Calculations on Ni3VSe2S2 (Cmm2) with DFT (r2SCAN) yield a g(EF) of 0.34 per eV per atom.
Calculations on Pd2Zn2In (P4/mbm) with DFT (r2SCAN) yield a g(EF) of 0.33 per eV per atom.
Calculations on Hf3Cu4Zn2 (C2/m) with DFT (r2SCAN) yield a g(EF) of 0.64 per eV per atom.
With DFT (r2SCAN), we obtain for Y4Co4In (C2/m) a g(EF) of 0.56 per eV per atom.
With DFT (r2SCAN), we obtain for Mo5B2P (I4/mcm) a g(EF) of 0.61 per eV per atom.
With DFT (r2SCAN), we obtain for HfRhPdZn (I-4m2) a g(EF) of 0.29 per eV per atom.
Calculations on Gd4Zn3Si5 (Pmm2) with DFT (r2SCAN) yield a g(EF) of 0.27 per eV per atom.
Calculations on CaZr3Rh4 (R-3m) with DFT (r2SCAN) yield a g(EF) of 0.65 per eV per atom.
With DFT (r2SCAN), we obtain for Ta2WMo2Si3 (Ibam) a g(EF) of 0.43 per eV per atom.
With DFT (r2SCAN), we obtain for Ba3ScSb2O9 (P-3m1) a g(EF) of 0.11 per eV per atom.
With DFT (r2SCAN), we obtain for Zr2TiGa2 (P4/mbm) a g(EF) of 0.65 per eV per atom.
Calculations on La2ScAl2 (P4/mbm) with DFT (r2SCAN) yield a g(EF) of 1.13 per eV per atom.